- Ho$_2$O$_3$ (P$\bar{3}$m1): HSEsol (remark: not the ground state) magnetic moment 8.0 μB per formula unit
- InGaAl2Sb4 (I-42m): HSE06+D3 magnetic moment 0.00 μB per formula unit
- Sc$_2$ZrTiCo$_4$ (P4/mmm): DFT-PBEsol (remark: another spin order may be lower) magnetic moment 2.00 μB per formula unit
- cattierite (CoS$_2$): DFT-r2SCAN magnetic moment 0.99 μB per formula unit
- olivine-type CaMnSiO$_4$: r2SCAN+U magnetic moment 0.00 μB per formula unit
- FeOsRhGe (F$\bar{4}$3m): MS-PBEl (remark: another spin order may be lower) magnetic moment 4.21 μB per formula unit
- FeNb$_2$O$_6$ (C2/m): r2SCAN+rVV10 (remark: other calculations of this phase find no net moment) magnetic moment 4.00 μB per formula unit
- Rb$_3$Ni$_3$PtO$_8$ (C2/m): r2SCAN+U (remark: the magnetic order is undecided) magnetic moment 3.0 μB per formula unit
- BeSO$_4$ (I$\bar{4}$): r2SCAN+rVV10 magnetic moment 0.00 μB per formula unit
- Cs2TlAsTe3 (P213): r2SCAN+rVV10 magnetic moment 0.00 μB per formula unit
- MnFe$_5$Pd$_2$ (I4/mmm): optPBE-vdW (remark: another spin order may be lower) magnetic moment 17.12 μB per formula unit
- Si3B4O12 (Fdd2): r2SCAN+rVV10 magnetic moment 0.00 μB per formula unit
- K$_3$PbIrO$_6$ (R$\bar{3}$c): DFT-r2SCAN magnetic moment 0.00 μB per formula unit
- Tl6FeO4 (P63mc): DFT-r2SCAN (remark: another spin order may be lower) magnetic moment 4.00 μB per formula unit
- Mn$_4$FeRu$_3$Ni$_4$Ga$_4$ (P$\bar{4}$3m): AM05 (remark: another spin order may be lower) magnetic moment 16.11 μB per formula unit
- LiH$_2$SeI (P2$_1$): optB86b-vdW magnetic moment 0.00 μB per formula unit
- tetragonal ZnCo5Sc2B2 (P4/mbm): DFT-r2SCAN magnetic moment 0.3 μB per formula unit
- YZr$_4$N$_4$ (I4/m): DFT-r2SCAN magnetic moment 0.00 μB per formula unit
- AgInSe$_2$ (Pna2$_1$): r2SCAN+rVV10 magnetic moment 0.00 μB per formula unit
- FeCoB (Fmmm): DFT-PBEsol magnetic moment 2.75 μB per formula unit
- Ti$_4$CoCu (P4/mmm): SCAN+rVV10 magnetic moment 0.77 μB per formula unit
- Sr$_2$CoSe$_4$ (P2$_1$/c): DFT-r2SCAN magnetic moment 0.00 μB per formula unit
- SbIO$_2$F$_4$ (P$\bar{1}$): r2SCAN+D4 magnetic moment 0.00 μB per formula unit
- CuScS$_2$ (P3m1): r2SCAN+D4 magnetic moment 0.00 μB per formula unit